Calculated properties

Rb2HgO2 (I4/mmm, #139), H_i defect by the study of a defect in DD-RSH-CAM (on r2SCAN's structures) => defect's acceptor level by DD-RSH-CAM, above the valence-band top 3.96 eV